Simulation summary

amorphous Zr0.51Si0.29N0.2
functional: DFT-r2SCAN
remark: a learned potential made the glass
Kubo–Greenwood electrical resistivity at 300 K: 250 μΩ cm